NaLiSO4 [P63] by DFT (PBE) → cell volume 188.1 Å³, number of formula units Z 2
NbRh [P4/mmm] by CHGNet 0.3.0 (machine-learned potential) → unit-cell volume (2 atoms) 32.23 Å³, volume per atom 16.12 Å³
Tl4InBr5 [I4/m] by DFT (r2SCAN) → volume of the unit cell 743.4 Å³, number of atoms in the cell 20, volume per atom 37.17 Å³
BeHgGe2As4 [I-4] by hybrid DFT (HSE06) → cell volume 357.8 Å³, number of formula units Z 2
sulvanite Cu3NbSe4 [P-43m] by LAK → unit cell volume (8 atoms) 192.3 Å³
Cs2Zn3N2Se [P6/mmm] by PET-OMAD-S+D3(BJ) (machine-learned potential) → unit cell volume (8 atoms) 216.7 Å³
La2Au2GeIn [P3m1] by DFT (PBE) → cell volume V (Z = 1) 153.1 Å³
Fe4Co3Pt2 [Imm2] by EAM (force field) → unit cell volume 211.5 Å³, number of formula units Z 2